Computed values

1. Sr3NF3 in Pm-3m, cubic, (110) slab, top layer a half-occupied layer of Sr2F2, then SrNF: r2SCAN meta-GGA (remark: The ionisation energy lies outside the usual range, so it may be wrong) empty surface states below conduction bottom 0.91 eV, tensile surface stress averaged over directions 0.4 N/m
2. Hf2Nb3P2 in C2/m, monoclinic: r2SCAN meta-GGA plasma frequency 3.28 eV, rms Fermi velocity 3.99 ×10⁵ m/s, resistivity times mean free path 19.4 ×10⁻¹⁶ Ω m², lowest plasma frequency 3.24 eV, highest plasma frequency 3.32 eV, resistivity times mean free path along best axis 17.7 ×10⁻¹⁶ Ω m²
3. ZrRhAu in I4mm, tetragonal: revTPSS density of states within about 0.2 eV of the Fermi level 0.652 states/eV per atom, mean Fermi velocity 2.940 10⁵ m/s
4. InGeSbO6 in P42nm, tetragonal: r2SCAN meta-GGA static dielectric constant 13
5. bismuth copper oxytelluride in P4/nmm, tetragonal, holes in the valence band: HSE06+SOC Seebeck coefficient at 300 K (doping 1e+18 per cm³) 439 μV/K, Seebeck coefficient at 300 K (doping 1e+19 per cm³) 338 μV/K, Seebeck coefficient at 300 K (doping 1e+20 per cm³) 179 μV/K, Seebeck coefficient at 300 K (doping 1e+21 per cm³) 55 μV/K
6. MgIBr in C2/m, monoclinic: r2SCAN+rVV10 elastic constant (C44) 17.0 GPa, elastic constant (C55) 9.4 GPa, elastic constant (C66) 9.7 GPa, elastic constant (C15) 1.0 GPa, elastic constant (C25) -3.9 GPa, elastic constant (C35) -12.7 GPa
7. Al3Ti3In2 in Amm2, orthorhombic, on the lattice of Mg3Ti3In2: HSE06 hybrid DFT theoretical band gap 0.0 eV
8. La0.5Y0.5ScO3/K0.5Ag0.5SbO3, coherently strained to (001)-oriented La0.5Y0.5ScO3: a dielectric-dependent hybrid+SOC (remark: this method failed a lab check: barrier for electrons) electron barrier from the first layer into the second -4.635 eV
9. YCr2AlO6 in R3, rhombohedral, R3 order with 62% unlike pairs: TM (remark: not the ground state) theoretical band gap 1.8 eV
10. Hg2P2O7·2H2O in P-1, triclinic: r2SCAN meta-GGA elastic constant (C24) 2.1 GPa, elastic constant (C25) 0.5 GPa, elastic constant (C26) 11.0 GPa, elastic constant (C34) 3.9 GPa, elastic constant (C35) 5.5 GPa, elastic constant (C36) 1.2 GPa
11. Rb2NpSbTe4 in P2/m, monoclinic, 237Np Mössbauer parameters: r2SCAN+rVV10 isomer shift against NpAl2 (Np) 23 mm/s
12. BaLa3Cr3TiO12 in Pmmm, orthorhombic: r2SCAN+U electron effective mass 3.80 electron masses
13. CaCoIrGe2 in I-4m2: r2SCAN meta-GGA resistivity times mean free path along worst axis 23.5 ×10⁻¹⁶ Ω m²
14. huntite-type lanthanum iron borate, (11-23) slab, top layer 3 O, then B, from the bulk band edges: r2SCAN+U surface electron affinity 4.1 eV
15. MgScPt in I4mm, tetragonal: DFT (PBEsol) volume 18 Å³ per atom
16. Fe5Si3 in P63/mcm, In substituting for Fe (15-fold site), 1 in 20: r2SCAN meta-GGA lattice constant a 6.750 Å, lattice constant c 4.675 Å, mean distance from the doped site to its 15 nearest neighbours 2.800 Å, change in volume per atom 1.979 %
17. Ba3Ta2Se8 in P2, monoclinic: r2SCAN+rVV10 formation energy -1.6 eV per atom
18. Ca8AgPd3 in P422, tetragonal: DFT (PBEsol) volume 27 Å³ per atom
19. C6H18Cr2N12 in R-3, rhombohedral, at 4 GPa: optB86b-vdW (remark: doubtful) electron effective mass 3.72 electron masses
20. amorphous 10.4SiO2–3.6Al2O3–86TeO2 (mol%): r2SCAN+rVV10 (remark: a learned potential made the glass) density 5.20 g/cm³
21. ordered Hg0.5Zn0.5S in I-42d, tetragonal, at 4.5 GPa: r2SCAN meta-GGA lowest optical phonon at the zone centre (negative if imaginary) 29.61 cm⁻¹
22. Zr5Ga in P4/mmm, tetragonal: HSE06 hybrid DFT lowest optical phonon at the zone centre (negative if imaginary) 77.74 cm⁻¹
23. NaScH4 in Cmcm, orthorhombic: GAM volume 13 Å³ per atom
24. BaPd4In4 in I4/m: r2SCAN meta-GGA states at the Fermi level 0.40 per eV per atom